First-principles data

formula & space group & system & functional & result \\
\hline
cubic AlOsMnTi & F-43m & double counting: fixed, bands: pbesol, kelvin: 600 & PBEsol+DMFT at 600 K with a fixed double counting, paramagnetic & energy gap from paramagnetic DMFT 0.0 eV; long-time μ$_{loc}$ (DMFT) 2.23 μB; equal-time local moment from DMFT 2.76 μB \\
rhombohedral BiInTeSe & R3m & superlattice with 1/1 periodicity & GGA-PBEsol & ΔH$_{f}$ -0.31 eV atom⁻¹ \\
tetragonal BiPdRh & P4/nmm & - & r²SCAN & plasma energy 3.15 eV; square root of the mean-square Fermi velocity 5.17 ×10⁵ m/s; ρ·λ 28.1 ×10⁻¹⁶ Ω m²; ω$_{p}$,min 2.22 eV; Drude plasma energy (maximum over directions) 3.52 eV; product of bulk resistivity and mean free path (ρ$_{0λ}$) along the optimal axis 23.4 ×10⁻¹⁶ Ω m² \\
NbAl$_{3}$/6H-SiC(000-1) & - & - & r²SCAN & interfacial energy γ 1.76 J m⁻² \\
tetragonal AgY$_{2}$La & P4mm & - & r²SCAN & largest magnetic moment from the spin density integrated over an atomic sphere 0.37 μB \\
rhombohedral NiAgSe$_{2}$ & R-3m & - & r²SCAN + spin-orbit coupling & magnetization due to electron spin 0.14 T \\
In$_{0.5}$Ga$_{0.5}$P/In$_{0.9375}$Ga$_{0.0625}$P, pseudomorphic on GaAs(001) & - & - & HSE06 + spin-orbit coupling & barrier height for electrons going from In$_{0.5}$Ga$_{0.5}$P to In$_{0.9375}$Ga$_{0.0625}$P -0.327 eV; barrier height for holes going from In$_{0.5}$Ga$_{0.5}$P to In$_{0.9375}$Ga$_{0.0625}$P -0.159 eV; theoretical band gap of In$_{0.5}$Ga$_{0.5}$P 1.94 eV; theoretical band gap of In$_{0.9375}$Ga$_{0.0625}$P 1.45 eV \\
Cr2Pt9Zn & P4/mmm & - & r²SCAN & number of 3d electrons per chromium atom in filled states 4.9; centre of gravity of the occupied Cr 3d states with respect to the Fermi energy -2.09 eV; number of 5d electrons per platinum atom in filled states 9.0; centre of gravity of the occupied Pt 5d states with respect to the Fermi energy -3.57 eV; number of 3d electrons per zinc atom in filled states 10; centre of gravity of the occupied Zn 3d states with respect to the Fermi energy -7.16 eV \\